Computed values

formula & space group & theory & result \\
\hline
UIClF & R3m, rhombohedral & HSE06 & calculated energy band gap of an isolated layer 2.78 eV \\
HgTcF$_6$ (mercury technetium fluoride) & C2/m, monoclinic & r2SCAN+rVV10 & calculated energy band gap of an isolated layer 1.99 eV; calculated minimum direct band gap of the monolayer 1.99 eV; calculated single-layer band gap including spin-orbit interaction 1.99 eV \\
NaU$_2$O$_2$Br$_6$ & Immm, orthorhombic & HSE06 & calculated energy band gap of an isolated layer 1.29 eV \\
V$_2$SiTe$_4$ & P2$_1$/c, monoclinic & HSE06 & calculated energy band gap of an isolated layer 1.42 eV \\
CrGeS$_3$ & P2$_1$/m, monoclinic & HSE06 & calculated energy band gap of an isolated layer 0.56 eV \\
CuInP$_2$S$_6$ & Cc, monoclinic & HSE06 & calculated energy band gap of an isolated layer 2.84 eV \\
TaNi$_2$Se$_2$S & P2$_1$/m, monoclinic & r2SCAN+rVV10 & calculated energy band gap of an isolated layer 0.00 eV \\
YSbSe3 & P21/m & HSE06 & calculated energy band gap of an isolated layer 1.46 eV \\
MnS2 & P63mc & r2SCAN+rVV10 & calculated energy band gap of an isolated layer 0.61 eV \\
C$_{14}$H$_{16}$CdN$_2$O$_6$ & P2$_1$/c, monoclinic & HSE06 & calculated energy band gap of an isolated layer 4.87 eV \\
HfSnF$_6$ (hafnium tin fluoride) & P2/c, monoclinic & HSE06 & calculated energy band gap of an isolated layer 6.10 eV \\
C$_7$H$_5$KOS & C2/c, monoclinic & HSE06 & calculated energy band gap of an isolated layer 3.53 eV \\
GaTe (gallium telluride) & R3m, rhombohedral & HSE06 & calculated energy band gap of an isolated layer 2.25 eV \\
Bi$_3$O$_2$Se$_3$ & I4/mmm, tetragonal & HSE06 & calculated energy band gap of an isolated layer 1.18 eV \\
C$_8$H$_5$CoKO$_5$ & C2/c, monoclinic & HSE06 & calculated energy band gap of an isolated layer 3.31 eV \\
MoO(P$_2$O$_7$) & C2/m, monoclinic & r2SCAN+rVV10 & calculated energy band gap of an isolated layer 1.76 eV \\